Computed values

Task: estimate the HSE06 hybrid DFT result for Cu2BiMnSe4 (I-42m) (remark: another spin order may be lower).
Answer: net magnetic moment 4.01 μB/formula unit

Q: What does HSE06 hybrid DFT give for CuAu-ordered AlAs₂Ga?
A: The magnetic moment is 0.00 μB/formula unit.

Q: What does r2SCAN+U give for Ni₃O₈Pt₄ (P1̄) (remark: the magnetic order is undecided)?
A: The total spin moment is 3.99 μB per formula unit.

Q: What does DFT (PBE) give for Co₃Cu₅Ru₂ (P6̄m2) (remark: another spin order may be lower)?
A: The magnetic moment is 3.82 μB/formula unit.

Task: estimate the r2SCAN meta-GGA result for Au₃Mn₄Pt₉ (Pm3̄m).
Answer: total spin moment 17.98 μB per formula unit

Q: What does DFT (PBE) give for HINa₂O (I4/mmm)?
A: The net moment is 0.00 μB/formula unit.

Q: What does DFT-LDA give for HfMo₃S₅Te₃ (P3m1)?
A: The magnetic moment is 0.00 μB/formula unit.

Q: What does r2SCANh give for Al₂C₃₆MgSi₃₄ (Cm)?
A: The magnetic moment per formula unit is 0.00 μB.

Q: What does SCAN give for AgCuMnS₄Si (I4̄) (remark: another spin order may be lower)?
A: The magnetic moment is 5.00 μB/formula unit.

Task: estimate the r2SCAN+U result for CrLaMnO₈Sr₃ (Amm2).
Answer: net magnetic moment 0.00 μB per formula unit

Task: estimate the r2SCAN meta-GGA result for OTi₄ (Pmmm).
Answer: total spin moment 0.00 μB per formula unit

Q: What does r2SCAN+D4 give for AuPSi (R3m)?
A: The net moment is 0.00 μB per formula unit.